Q: What does r2SCAN give for cubic Eu₃InO (space group Pm3̄m)?
A: The volume of the conventional unit cell (Z = 1) is 128.0 Å³.

Q: What does HSE06 give for tetragonal Ti₂NiH₂ (space group I4/mmm) (remark: doubtful: it relaxed to a cell whose proportions differ from the given one's by over 8%)?
A: The volume of the conventional unit cell is 95.51 Å³ and the number of atoms in the cell is 10.

Task: estimate the r2SCAN result for α-CdSO₄ (space group Pmn2₁).
Answer: volume of the conventional unit cell (12 atoms) 147.0 Å³

Task: estimate the r2SCAN result for orthorhombic MoPtAu (space group Cmmm).
Answer: volume of the conventional unit cell (Z = 4) 191.2 Å³

Q: What does LDA give for trigonal GeSi₃ (space group P3m1)?
A: The volume of the conventional unit cell is 160.3 Å³ and the number of formula units Z is 2.

Task: estimate the r2SCAN result for wurtzite AlN (space group P63mc).
Answer: volume of the conventional unit cell 41.62 Å³ and number of atoms in the cell 4

Q: What does LDA give for InGaN2 (space group P-4m2)?
A: The volume of the conventional unit cell is 52.40 Å³, the number of atoms in the cell is 4 and the volume per atom is 13.10 Å³.

Task: estimate the PET-MAD-S 1.6 (machine-learned potential) result for Ti2Pt2GeSi (space group R3m).
Answer: volume of the conventional unit cell (hexagonal axes) 308.8 Å³ and number of formula units Z 3

Task: estimate the PBEsol result for rhombohedral Cr₂GaC (space group R3m).
Answer: volume of the conventional unit cell (hexagonal axes) 128.7 Å³ and number of atoms in the cell 12

Q: What does r2SCAN give for hexagonal Ca₄OI₆ (space group P6₃mc)?
A: The volume of the conventional unit cell is 704.0 Å³ and the number of formula units Z is 2.

Task: estimate the PET-OMat-S (machine-learned potential) result for PdF2 (space group Pa-3).
Answer: volume of the conventional unit cell (Z = 4) 156.3 Å³ and volume per atom 13.03 Å³

Task: estimate the r2SCAN result for orthorhombic CdHgZnSe₃ (space group Pmm2).
Answer: volume of the conventional unit cell 322.1 Å³ and number of formula units Z 2

Task: estimate the PET-OMAD-S (machine-learned potential) result for Ag4SnSb (space group P4/mmm).
Answer: volume of the conventional unit cell (Z = 1) 117.1 Å³

Q: What does r2SCAN give for trigonal CoAuSb₂ (space group P3̄m1)?
A: The volume of the conventional unit cell is 79.68 Å³ and the number of atoms in the cell is 4.

Task: estimate the BEEF-vdW result for trigonal SrNa₂Se₂ (space group P3̄m1).
Answer: volume of the conventional unit cell 143.5 Å³ and number of formula units Z 1

Q: What does r2SCAN0 give for cubic PrB₆ (space group Pm3̄m)?
A: The volume of the conventional unit cell (7 atoms) is 70.42 Å³ and the volume per atom is 10.06 Å³.

Q: What does r2SCAN+rVV10 give for orthorhombic BaRhBi₂ (space group Cmcm)?
A: The volume of the conventional unit cell is 472.8 Å³, the number of atoms in the cell is 16 and the volume per atom is 29.55 Å³.

Q: What does r2SCAN+D3(BJ)-ATM give for triclinic Na₂YKI₅Br (space group P1)?
A: The volume of the conventional unit cell is 397.6 Å³, the number of formula units Z is 1 and the volume per atom is 39.76 Å³.

Task: estimate the r2SCAN+U result for tetragonal Ta₂VO₆ (space group P4₂/mnm).
Answer: volume of the conventional unit cell (Z = 2) 209.0 Å³

Q: What does r2SCAN-L give for hexagonal TiCoSi (space group P6₃mc)?
A: The volume of the conventional unit cell is 78.79 Å³ and the number of atoms in the cell is 6.

Task: estimate the HSE06 result for hexagonal SiSe (space group P6₃mc).
Answer: volume of the conventional unit cell 132.0 Å³, number of formula units Z 2 and volume per atom 33.00 Å³

Q: What does HSE06 give for triclinic FrCs₃H₄O₄ (space group P1)?
A: The volume of the conventional unit cell is 237.3 Å³ and the number of atoms in the cell is 12.

Task: estimate the PBEsol result for orthorhombic Pt₄SiGe₃ (space group Pmm2).
Answer: volume of the conventional unit cell (8 atoms) 157.1 Å³

Task: estimate the r2SCAN+U result for rhombohedral Mn₂InSbO₆ (space group R3).
Answer: volume of the conventional unit cell (hexagonal axes) 357.9 Å³ and number of atoms in the cell 30

Task: estimate the HSE06+D3(BJ) result for trigonal ReMo₃S₄Se₂Te₂ (space group P3m1).
Answer: volume of the conventional unit cell (Z = 1) 225.9 Å³ and volume per atom 18.82 Å³

Task: estimate the PBEsol result for tetragonal CdSiSb₂ (space group I4̄2d).
Answer: volume of the conventional unit cell (Z = 4) 477.8 Å³

Q: What does PBEsol+D3(BJ) give for rocksalt ZnO?
A: The volume of the conventional unit cell is 76.07 Å³, the number of formula units Z is 4 and the volume per atom is 9.508 Å³.

Task: estimate the r2SCAN result for orthorhombic K₂(NO₂)(NO₃) (space group Ima2).
Answer: volume of the conventional unit cell (36 atoms) 552.2 Å³

Task: estimate the HSE06 result for vacancy-ordered double perovskite Rb₂TeBr₆ (space group Fm3̄m).
Answer: volume of the conventional unit cell 1331 Å³, number of atoms in the cell 36 and volume per atom 36.97 Å³

Q: What does r2SCAN give for cubic NbNiCuAl (space group F4̄3m)?
A: The volume of the conventional unit cell is 216.4 Å³ and the number of atoms in the cell is 16.

Q: What does PBE give for orthorhombic MoCr₂Si₆ (space group C222)?
A: The volume of the conventional unit cell is 225.0 Å³, the number of formula units Z is 2 and the volume per atom is 12.50 Å³.

Task: estimate the AM05 result for Ni2PtAl3 (space group P3m1).
Answer: volume of the conventional unit cell (Z = 1) 79.82 Å³